Calculated properties

Sr$_2$CaInN (P4/mmm) by WC → cell volume V 133.5 Å³, number of formula units Z 1
cubic lead hafnium oxide (Pm$\bar{3}$m) by r2SCAN50 → cell volume 67.89 Å³, number of formula units Z 1, volume per atom 13.58 Å³
Li$_2$InGaS$_4$ (I$\bar{4}$) by r2SCAN → volume of the unit cell (16 atoms) 342.2 Å³
half-Heusler niobium iron antimonide by r2SCAN → volume of the conventional unit cell (12 atoms) 208.0 Å³